Al$_{5}$Sb$_{3}$Te$_{3}$ in Pmm2, #25 | Slack's formula on r²SCAN+rVV10's elastic constants | phonon thermal conductivity at room temperature (Slack model) 3.1 W/(m·K)
AsSn$_{3}$Te$_{2}$, (110)-oriented slab, film thickness ~12 Å, plane indexed on the ordered lattice, Ti replacing the outermost Sn atoms | HSE06 hybrid DFT | E$_{vac}$ − E$_{F}$ 4.3 eV
Li$_{2}$Na$_{2}$O$_{4}$Zr in C2/m, #12 | r2SCAN meta-GGA | static k value 11
ZnSnAsP in Cc | r2SCAN meta-GGA | maximum e$_{33}$ over all directions 0.12 C/m² | maximum longitudinal piezoelectric strain coefficient 1.0 pC/N | highest piezoelectric d constant for shear deformation 1.4 pC/N | magnitude of d$_{h}$ 0.7 pC/N | effective g$_{33}$ along the optimum direction 7.9 mV m/N | maximum k_t² 0.1 %
Zr9Pt11 in I4/m | r2SCAN meta-GGA (remark: elastically unstable) | density 13.3 g/cc
GaMgSe$_{2}$Te$_{2}$Tl in C2, #5, [001], [010] shear strain component = +1.5% | HSE06 hybrid DFT | theoretical lowest direct bandgap 1.298 eV | total energy per atom referenced to zero strain 0.414 meV/atom | shear stress τ 0.286 GPa
Cl$_{6}$CrGd in C2, #5 | r²SCAN+U+rVV10 | width of the fully spin-polarized energy window below the VBM 0.23 eV | onset of opposite-spin states above the bottom of the conduction band 1.12 eV
Ti$_{3}$Zr$_{2}$ amorphous alloy | r2SCAN meta-GGA (remark: a learned potential made the glass; some cells are partly ordered) | harmonic specific heat at 500 K 0.374 J/(g K) | harmonic specific heat at 600 K 0.377 J/(g K)
cubic AlF$_{6}$K$_{2}$Li in Fm$\bar{3}$m, #225, T = 300 K | r2SCAN meta-GGA | lattice component of thermal conductivity (κ$_{l}$) 2.7 W/(m·K) | lattice thermal conductivity κ$_{pure}$ of isotopically pure material 2.7 W/(m·K) | lattice thermal conductivity κ$_{L}$ for 100 nm grains 2.4 W/(m·K) | lattice thermal diffusivity α$_{L}$ 0.94 mm²/s | C$_{V}$/V 2.91 MJ/(m³ K) | heat-capacity-weighted anharmonic linewidth (% of frequency) 5.1
GeSe$_{2}$Sn$_{2}$Te in Pnma, #62 | r²SCAN+rVV10 | density 5.93 g/cc | atomisation energy per atom 3.46 eV per atom
Ag$_{2}$Se$_{2}$SnTe in Cmc2$_{1}$, #36, interstitial hydrogen atom, under the most favorable growth conditions for the defect | r²SCAN+rVV10 with HSE06 band edges | formation energy ΔE$_{f}$ with the Fermi level at the center of the bandgap 1.18 eV
Rh3InAl2 in P4/mmm | r2SCAN meta-GGA | bulk modulus B 195 GPa
Nb$_{3}$Se$_{6}$Sr in P6$_{3}$/mcm, #193 | r²SCAN+rVV10 | optical dielectric constant (real part, 633 nm) 15 | Im(ε) at 633 nm 5.4
AuMg$_{4}$Rh$_{3}$ in R$\bar{3}$m, #166 | r2SCAN meta-GGA | cell volume per atom 15 Å³ per atom
FeCo3B4 in Pm | r2SCAN meta-GGA | G 157 GPa | E 399 GPa
CuIr$_{4}$ in I4/m, #87 | r2SCAN meta-GGA | cell volume per atom 14 Å³ per atom